First-principles data

CaScBi2 (R-3m) was studied in r2SCAN+rVV10, where its ΔE_f equals -0.83 eV per atom.